First-principles data

r²SCAN run on In2Zn2Y3 in C2/m finished: bulk resistivity times mean free path along the axis where the product is largest = 35.8 ×10⁻¹⁶ Ω m²
r²SCAN run on Ti6CoAs2 in P-62m finished: bulk resistivity times mean free path along the axis where the product is largest = 66.4 ×10⁻¹⁶ Ω m²
r²SCAN run on Co5Cr3 in Cmmm finished: bulk resistivity times mean free path along the axis where the product is largest = 24.2 ×10⁻¹⁶ Ω m², transport spin polarization = 1 %
r²SCAN run on In2TiMg5 in Amm2 finished: bulk resistivity times mean free path along the axis where the product is largest = 30.6 ×10⁻¹⁶ Ω m²
r²SCAN run on Y5Pd4In in P4/mmm finished: bulk resistivity times mean free path along the axis where the product is largest = 19.3 ×10⁻¹⁶ Ω m²
r2SCAN+rVV10 run on Ba3TlBr in P21/m finished: bulk resistivity times mean free path along the axis where the product is largest = 142 ×10⁻¹⁶ Ω m², transport spin polarization = 21 %
r2SCAN+rVV10 run on PdAu2Sb6 in P-31m finished: bulk resistivity times mean free path along the axis where the product is largest = 21.0 ×10⁻¹⁶ Ω m²
r²SCAN run on Ga3Co in Pnma finished: bulk resistivity times mean free path along the axis where the product is largest = 20.7 ×10⁻¹⁶ Ω m²
r²SCAN run on RhScGe in P4/nmm finished: bulk resistivity times mean free path along the axis where the product is largest = 23.7 ×10⁻¹⁶ Ω m²
r2SCAN+U run on Li3Ni2PtO6 in C2/m finished: bulk resistivity times mean free path along the axis where the product is largest = 41.1 ×10⁻¹⁶ Ω m², transport spin polarization = 100 %
r²SCAN run on Pd19Ge12 in C2 finished: bulk resistivity times mean free path along the axis where the product is largest = 32.5 ×10⁻¹⁶ Ω m²
r²SCAN run on Ru2NiLa4 in Fdd2 finished: bulk resistivity times mean free path along the axis where the product is largest = 42.0 ×10⁻¹⁶ Ω m²
r²SCAN run on Ru6WTi5 in Immm finished: bulk resistivity times mean free path along the axis where the product is largest = 19.2 ×10⁻¹⁶ Ω m²
r²SCAN run on Zn2AgNi in P4/mmm finished: bulk resistivity times mean free path along the axis where the product is largest = 9.70 ×10⁻¹⁶ Ω m², transport spin polarization = 16 %
r²SCAN run on Ga2Zn4Mg3 in C2/m finished: bulk resistivity times mean free path along the axis where the product is largest = 15.6 ×10⁻¹⁶ Ω m²
r²SCAN run on NbPt9Ga2 in P4/mmm finished: bulk resistivity times mean free path along the axis where the product is largest = 23.2 ×10⁻¹⁶ Ω m²
r²SCAN run on Zn2PtZr in Cmcm finished: bulk resistivity times mean free path along the axis where the product is largest = 15.3 ×10⁻¹⁶ Ω m²
r²SCAN run on PtIr2Mo2B5 in Imm2 finished: bulk resistivity times mean free path along the axis where the product is largest = 24.8 ×10⁻¹⁶ Ω m²
r²SCAN run on BiPd7P2 in I4/mmm finished: bulk resistivity times mean free path along the axis where the product is largest = 98.2 ×10⁻¹⁶ Ω m²
r²SCAN run on ZnAu2Sc3 in P4/mmm finished: bulk resistivity times mean free path along the axis where the product is largest = 13.3 ×10⁻¹⁶ Ω m²
r²SCAN run on Mn2Pd6Au in Fmmm finished: bulk resistivity times mean free path along the axis where the product is largest = 11.7 ×10⁻¹⁶ Ω m²
r²SCAN run on RuY2LaCa in P4/mmm finished: bulk resistivity times mean free path along the axis where the product is largest = 30.8 ×10⁻¹⁶ Ω m²
r²SCAN run on PtCu2Zn in P4/mmm finished: bulk resistivity times mean free path along the axis where the product is largest = 20.5 ×10⁻¹⁶ Ω m²
r²SCAN run on Zn2CuZr3 in P4/mmm finished: bulk resistivity times mean free path along the axis where the product is largest = 17.3 ×10⁻¹⁶ Ω m²